{"formula": "Ta₃C₂N", "sg": "P6₃/mmc", "xc": "r2SCAN", "ΔHf [eV/atom]": -0.89}
{"formula": "La₃Pt₂In₃(101̄0)", "sg": "P6̄2m", "case": "film thickness 13.5 Å", "xc": "r2SCAN", "mean distance to the closest neighbouring atom [Å]": 2.983, "slab thickness between the outermost nuclei [Å]": 12.16, "closest atom–atom distance [Å]": 2.893}
{"formula": "MnIr5", "sg": "Amm2", "xc": "r2SCAN + SOC", "local orbital moment on Mn for spin quantisation along the a axis [μ_B]": 0.088}
{"formula": "Gd3WO6(BO3)", "sg": "P63", "case": "at 300 K", "xc": "r2SCAN", "intragranular κ_lat along the a axis (grain size 100 nm) [W/mK]": 1.8, "single-grain lattice thermal conductivity κl (b axis, 100 nm grain) [W/mK]": 1.8, "lattice contribution to the thermal conductivity along c within one grain of size 100 nm [W/mK]": 2.4}
{"formula": "Ta₄GaC₃", "sg": "P6₃/mmc", "xc": "r2SCAN", "interband ε2 averaged over 800–2500 nm": 21}
{"formula": "LaTiSbO₆", "sg": "P312", "case": "free carriers (electrons)", "xc": "r2SCAN + SOC", "Seebeck coefficient at 600 K and a carrier concentration of 1e+18 cm⁻³ [μV/K]": -623, "Seebeck coefficient at 600 K and a carrier concentration of 1e+19 cm⁻³ [μV/K]": -426, "Seebeck coefficient at 600 K and a carrier concentration of 1e+20 cm⁻³ [μV/K]": -235, "Seebeck coefficient at 600 K and a carrier concentration of 1e+21 cm⁻³ [μV/K]": -80}
{"formula": "BiCdBr", "sg": "Cm", "xc": "r2SCAN+rVV10 shifted to the HSE06 gap", "static refractive index n(0)": 3.00, "electronic part of the relative permittivity (εel)": 9.02, "index of refraction at 589 nm": 3.46, "birefringence Δn at long wavelengths": 0.304, "birefringence Δn at 589 nm": 0.701, "direct absorption onset at α = 1 μm⁻¹ [eV]": 1.33}
{"formula": "Li₅CuF₈", "sg": "R3̄m", "xc": "r2SCAN", "magnetic moment per atom [μ_B/atom]": 0.00}